DFT results

| Crystal | Symmetry | Case | Theory | Result |
|---|---|---|---|---|
| O2 Sr1 | C2/c, No. 15 | fluorine dopant on an oxygen site (F_O) | r²SCAN with HSE06 band edges | number of singly occupied orbitals in the +1 charge state 0.00; number of singly occupied orbitals in the 0 charge state 1; number of singly occupied orbitals in the -1 charge state 0.00 |
| Ni1 Pd1 V4 | P2/m, No. 10 | - | HSE03 | electronic density of states near the Fermi level (within about 0.4 eV) 0.795 states/eV per atom |